r²SCAN gives Cr5Co6Ru [Cmmm] a magnetic moment at the Ru site of 1.09 Bohr magnetons.

r²SCAN gives Ti4V3Mn5 [Amm2] (remark: metallic, and in good metals electrons carry most of the heat) a K/μ of 1.51, a longitudinal wave velocity of 5.86 km/s, a transverse sound velocity of 3.48 km/s, an average speed of sound of 3.85 km/s, a Debye temperature of 474 K and a minimum lattice thermal conductivity of 1.2 W/m-K.

r²SCAN predicts that Ba [Fddd] has a ⟨q_Bader⟩(Ba) of 0.00 e.

a dielectric-dependent hybrid + spin-orbit coupling predicts that the La0.5Y0.5Sc0.75In0.25O3–CaSnO3 heterointerface, coherently strained to (001)-oriented SrTiO3 (remark: this method failed a lab check: barrier for electrons) has a conduction band step from La0.5Y0.5Sc0.75In0.25O3 to CaSnO3 of -2.332 eV.

r2SCAN shifted to the HSE06 gap gives BaSiF6 [Fm-3m] a direct-transition absorption onset at α = 10 × 10⁴ cm⁻¹ of 10.43 eV, an absorption coefficient at 589 nm from direct transitions of 0.00 per μm and a photovoltaic efficiency limit of a 0.5 μm film from direct optical transitions of 0.0 %.

r²SCAN predicts that MgHfPt4Ga2 [Amm2] has a formation energy from the elements of -0.90 eV atom⁻¹.

r²SCAN predicts that orthorhombic LiGaS2 has a one-dimensional r.m.s. amplitude of vibration of lithium atoms at 298 K of 0.139 Å, a one-dimensional r.m.s. amplitude of vibration of gallium atoms at 298 K of 0.098 Å and a one-dimensional r.m.s. amplitude of vibration of sulfur atoms at 298 K of 0.104 Å.

r²SCAN predicts that NbO2F [Ima2] has a distance to the convex hull of 37 meV/atom, a cohesive energy of 6.31 eV atom⁻¹ and a density ρ of 3.99 g cm⁻³. Experiment gives NbO2F (Pm-3m) a density of 4 g/cm³.